Formula; Space group; Method; Result
ScYN2; R3m; GGA-PBEsol; unit-cell volume (hexagonal axes, Z = 3) 192.1 Å³
Ag3BiSe4; Amm2; r2SCAN meta-GGA; unit-cell volume (16 atoms) 418.3 Å³
CsNb2S4; P-6m2; r2SCAN meta-GGA; "unit-cell volume 347.8 Å³; number of formula units Z 2"
BaCaTi2O6; R3; MACE-MPA-0 (machine-learned potential); "unit-cell volume (hexagonal axes) 406.1 Å³; number of formula units Z 3"
NiIn2; I4/mcm; GGA-PBE; "unit-cell volume (12 atoms) 229.3 Å³; volume per atom 19.11 Å³"
Cu3VO4; I-42m; r2SCAN+rVV10; unit-cell volume (16 atoms) 181.4 Å³
SrGd2O4; Fd-3m; r2SCAN meta-GGA; "unit-cell volume 974.4 Å³; number of formula units Z 8"
CsAu3S2; P-3m1; GGA-PBEsol; "unit-cell volume 171.6 Å³; number of atoms in the cell 6"